First-principles data

Crystal  Symmetry  Theory  Remark  Total magnetic moment per formula unit [μB]
Lu2Mn2BiO7  Cmc21  PBE+U  -  0.00
cubic EuO3Ti  -  SCAN  other calculations of this phase find no net moment  6.96
double perovskite MgO6OsSr2  -  HSE  -  0.00
Cr2Ge2TiZr  P-62m  r²SCAN  -  3.79
Al2Se3  P31  HSEsol  -  0.00
Ba2La3Ti3NbO15  P3c1  HSE  -  0.00
GeO3V  R-3  r2SCAN+U  -  0.00
ThSn2S4  I-42d  r2SCAN+rVV10  -  0.00
TaI2Cl2  Immm  r2SCAN+rVV10  -  0.00
KBC3N3  P-31m  r²SCAN  -  0.00
CoNiO4  R-3m  PBE+D3(BJ)  another spin order may be lower  0.98
C2PtRb2  P-3m1  r²SCAN  -  0.00
AlMn2Si2  P-3m1  r2SCAN+SOC  not the ground state  4.58
GeLa2Pt  P21/m  r2SCAN+rVV10  -  0.00
MgHgS2  C2/m  HSE  -  0.00
FHMgO  P-3m1  r2SCAN+rVV10  -  0.00